Computed values

Within DFT (PBEsol), cubic ordered Ba0.5Sr0.5 (Pm-3m) is found to have a volume of the conventional unit cell (2 atoms) of 109.6 Å³ and a volume per atom of 54.79 Å³.
Within DFT (r2SCAN), Na2PdAs2 (P21/c) is found to have a conventional cell volume of 200.8 Å³, a number of formula units Z of 2 and a volume per atom of 20.08 Å³.